Calculated properties

* Cu$_{2}$Zn$_{3}$ (#164): PBEsol volume of the conventional unit cell (Z = 1) 69.88 Å³